Task: estimate the r²SCAN result for monoclinic BaLaLuBe$_2$O$_6$ (space group Cm).
Answer: unit cell volume 288.2 Å³ and number of atoms in the cell 22